DFT results

| crystal | symmetry | case | functional | remark | result |
|---|---|---|---|---|---|
| (1 1 1)-oriented rock-salt PbTe surface | Fm-3m | outermost layer a half layer of Te, subsurface Pb | r2SCAN+rVV10 | - | outer atoms move out from slab middle (Te) 0.03 Å |
| amorphous Ta2O5–La2O3 (65 mol% Ta2O5, 35 mol% La2O3) | - | - | r2SCAN+rVV10 | a learned potential made the glass | electronic dielectric constant 4.12; static dielectric constant 20.2 |
| Ga2InN3 | Cmc2_1 | - | r²SCAN | - | formation energy -0.46 eV/atom |
| AsCu3S3Se | R3m | - | LDA | - | calculated band gap 0.00 eV |
| B5NaO9Pb | P2_1/c | V_B defect, reduced coordinates (0.41, 0.56, 0.13), position 4e | r2SCAN with HSE06 band edges | - | zero phonon line (electron capture at charge -2) 3.16 eV; relaxation energy (electron capture at charge -2) 1.28 eV; mean phonon energy (electron capture at charge -2) 61 meV; classical barrier to nonradiative capture (electron capture at charge -2) 0.68 eV; emission peak if radiative (electron capture at charge -2) 1.87 eV; emission width at 300 K (electron capture at charge -2) 0.73 eV |
| La2Rh4SnGe3 | P-4m2 | - | r²SCAN | - | shear modulus 46.2 GPa; Young's modulus 125 GPa; Poisson ratio 0.35; density 8.82 g/cm³; hydrostatic bulk modulus 135 GPa; universal anisotropy index 0.21 |
| AsIn4P3 | Pmn2_1 | - | r2SCAN+rVV10 | - | bulk modulus 68 GPa |
| (11-20)-oriented AgAl2Au2Sr surface | P-3m1 | film 8.8 angstroms in thickness | TM | - | density of states within about 0.2 eV of the Fermi level 0.502 states/eV per atom |
| largely disordered thallium on amorphous hafnium oxide, with 4.5 O/nm² at the interface | - | - | r2SCAN with HSE06 band edges | a learned potential made the glass; doubtful | hole barrier 2.901 eV |
| InPtSr | Pnma | - | r²SCAN | - | highest phonon frequency 160 cm-1; mean phonon frequency 99 cm-1; Debye temperature of the mean phonon frequency 190 K; widest phonon gap 0 cm-1; zero point energy 18.5 meV/atom; isochoric specific heat at 298 K 0.184 J/(g K) |
| SrMg2WN4 | Pmn21 | at 300 K | r²SCAN | - | lattice thermal conductivity 9.4 W/(m K); isotopically pure lattice thermal conductivity 9.5 W/(m K); lattice thermal conductivity in 100 nm grains 4.8 W/(m K); lattice thermal diffusivity 4.5 mm²/s; isochoric heat capacity 2.10 MJ/(m³ K); heat capacity weighted anharmonic linewidth percent of frequency 1.3 |
| CdHgTe2 | Pbam | - | HSE06+D3 | - | formation energy -0.30 eV/atom |
| AlSe2 | P1 | on the lattice of GaSe2 | HSE | - | calculated band gap 2.04 eV |
| Ni3Al | Fm-3m | - | LDA | without LO-TO splitting | highest zone-center phonon frequency 341 cm-1 |
| BaSn2SrZn2 | P-3m1 | biaxially strained by -1.6% in the (0001) plane | GGA-PBEsol | - | volume 28.4 Å³/atom |
| CuY2Zn2 | C2/m | - | r²SCAN | - | states at the Fermi level 0.71 per eV per atom |